compound & symmetry & system & theory & result \\
\hline
Co$_{2}$Pd$_{2}$Pt & No. 71 & - & r2SCAN & volume-normalised absorption cross-section of a small spherical particle in water over 400–700 nm 14 μm²/μm³; volume-normalised absorption cross-section of a small spherical particle in water over 700–1350 nm 3.4 μm²/μm³ \\
Rh5AuGa4 & P4/mmm & - & r2SCAN & mass density 11.76 g/cc; signed distance to the hull of all other phases (positive above) -9 meV per atom; cohesive energy E$_{c}$ 4.79 eV atom⁻¹; Fermi-level density of states 0.29 per eV per atom \\
Ba0.5Pb0.5ZrO3/BaZrO3 on Ba0.5Pb0.5ZrO3(001) & - & - & a dielectric-dependent hybrid+SOC & VBM of Ba$_{0.5}$Pb$_{0.5}$ZrO$_{3}$ relative to BaZrO$_{3}$ 0.706 eV; calculated band gap of Ba$_{0.5}$Pb$_{0.5}$ZrO$_{3}$ 4.388 eV; calculated band gap of BaZrO$_{3}$ 5.237 eV \\
GaAl$_{2}$P$_{3}$ & No. 9 & $\mathrm{Mg_{Ga}}$, at the allowed chemical potentials that minimize its formation energy & r2SCAN with HSE06 band edges & defect formation energy at the valence band maximum (q = 0) 1.72 eV; defect formation energy at the valence band maximum (q = -1) 1.80 eV \\
Ca$_{3}$Rh$_{4}$Ga$_{2}$ & No. 12 & - & r2SCAN & minimum Rh–Ga interatomic distance 2.48 angstrom; minimum Ca–Rh interatomic distance 2.89 angstrom \\
C$_{10}$H$_{12}$CdN$_{4}$O$_{4}$ & No. 2 & (010)-oriented surface, outermost layer H, subsurface C, 2 H and C, from the bulk band edges & HSE06 & surface EA 1.24 eV \\
PbSeBr$_{6}$ & No. 148 & - & r2SCAN+rVV10 & energy separation between the two highest valence bands 0.58 eV \\
Zr$_{2}$GaN & No. 194 & (10-11)-oriented surface & r2SCAN & E$_{surf}$ 1.70 J/m2 \\
OsS$_{2}$I$_{12}$ & No. 12 & - & rVV10 & magnetic moment 0.13 μB/atom \\
scandium tantalate & No. 4 & - & r2SCAN & calculated bandgap energy 3.63 eV \\
Sr$_{2}$CeHfO$_{6}$ & No. 14 & - & r2SCAN & formation energy -3.52 eV atom⁻¹ \\
Ca$_{4}$Sn$_{5}$Ge$_{2}$ & No. 10 & - & r2SCAN & wavelength of the dip in reflectivity 530 nm; reflectance at the dip minimum 48 % \\
CoZr2S4 & Cm & - & r2SCAN & formation energy -1.49 eV atom⁻¹ \\
bismuth indate & No. 54 & p-type conduction & HSE06+SOC & thermopower S with 1e+18 carriers/cm³ at 900 K 807 μV/K; thermopower S with 1e+19 carriers/cm³ at 900 K 609 μV/K; thermopower S with 1e+20 carriers/cm³ at 900 K 410 μV/K; thermopower S with 1e+21 carriers/cm³ at 900 K 212 μV/K \\
Ba$_{2}$PbYCu$_{3}$O$_{7}$ & No. 8 & - & r2SCAN & ΔE$_{hull}$ 0.0 meV per atom; cohesive energy E$_{c}$ 5.05 eV atom⁻¹; mass density 6.95 g/cc; formation energy per atom including spin-orbit coupling -1.991 eV atom⁻¹ \\
PdNb$_{2}$S$_{6}$ & No. 12 & external pressure of 1.5 GPa & r2SCAN+D3(BJ) & calculated bandgap energy 0.00 eV \\